Computed values

formula & space group & functional & magnetic moment per atom [μB/atom] \\
\hline
Mg4Ru3B5 & C2 & r²SCAN & 0.00 \\